Calculated properties

C20H17GeN (P-1); r²SCAN+rVV10; volume of the unit cell (Z = 2): 773.0 Å³
Cd2HgSe6Zn3 (P3m1); DFT-PBEsol; cell volume (12 atoms): 303.0 Å³
AgAu2Cu (Pmm2); DFT-PBEsol; unit cell volume: 62.49 Å³; number of atoms in the cell: 4; volume per atom: 15.62 Å³
GeIr2O7 (Pnma); r²SCAN+rVV10; conventional cell volume (Z = 4): 440.4 Å³
CuH2NaS2 (Pccm); PET-OMat-S (machine-learned potential); volume of the unit cell: 202.2 Å³; number of atoms in the cell: 12; volume per atom: 16.85 Å³
AgAu3Mg2Y2 (I4mm); DFT-PBEsol; cell volume: 321.1 Å³; number of formula units Z: 2; volume per atom: 20.07 Å³
HgSTe4 (Pmmn); DFT-r2SCAN; volume of the conventional unit cell: 396.9 Å³; number of atoms in the cell: 12
AsCaClZn (R-3m); SCAN+rVV10; cell volume (hexagonal axes): 549.4 Å³; number of atoms in the cell: 24
half-Heusler NbIrGe (F-43m); MACE-MPA-0 (machine-learned potential); conventional cell volume (Z = 4): 223.7 Å³
Cu2GaInO4 (P2/m); vdW-DF-C09; conventional cell volume: 99.51 Å³; number of formula units Z: 1; volume per atom: 12.44 Å³
β′-CuZn; RPBE; cell volume V: 27.21 Å³; number of formula units Z: 1
stannite Cu2GeHgTe4 (I-42m); DFT-r2SCAN; conventional cell volume: 458.9 Å³; number of atoms in the cell: 16; volume per atom: 28.68 Å³